Re4Fe2PtNi3 [P4mm] was studied in PBEsol, where its unit cell volume (Z = 1) equals 126.2 Å³ and its volume per atom equals 12.62 Å³. Sc6Ge [C2/m] was studied in r2SCAN, where its volume of the conventional unit cell equals 656.0 Å³ and its number of formula units Z equals 4. Sc2MgSe4 [R3m] was studied in r2SCAN+D3(BJ)-ATM, where its volume of the conventional unit cell (hexagonal axes) equals 544.9 Å³ and its number of formula units Z equals 3. Within HISS, CdCrF6 [R-3] is found to have a unit cell volume (hexagonal axes, 24 atoms) of 355.3 Å³ and a volume per atom of 14.81 Å³.